Computed values

| crystal | space group | method | remark | average distance from Cr to its 10 nearest neighbors [Å] |
|---|---|---|---|---|
| RuRhCr2P4 | Pm | PBEsol | not the ground state | 2.523 |